Simulation summary

formula  space group  case  theory  remark  result
LiCa₇Ge₃H₃  Pnma  Ca_Li  r²SCAN with HSE06 band edges  -  transition level above valence band (+1/0) 1.23 eV; transition level below conduction band (+1/0) 0.01 eV
sulvanite-type Cu₃VTe₄  -  vanadium self-interstitial  r²SCAN+rVV10 with HSE06 band edges  further charges may be stable  transition level above valence band (+2/+1) 0.18 eV; transition level below conduction band (+2/+1) 0.92 eV; transition level above valence band (+1/0) 0.60 eV; transition level below conduction band (+1/0) 0.50 eV; transition level above valence band (0/-1) 0.82 eV; transition level below conduction band (0/-1) 0.28 eV
Ga₅P₃Se₃  Pmm2  P_Ga, 1a site at (0, 0, 0)  r²SCAN with HSE06 band edges  further charges may be stable  transition level above valence band (0/-1) 1.15 eV; transition level below conduction band (0/-1) 0.44 eV; transition level above valence band (-1/-2) 1.58 eV; transition level below conduction band (-1/-2) 0.01 eV
YWB₄  Pbam  Hᵢ  HSE06 hybrid DFT  -  transition level above valence band (+1/0) 0.42 eV; transition level below conduction band (+1/0) 0.00 eV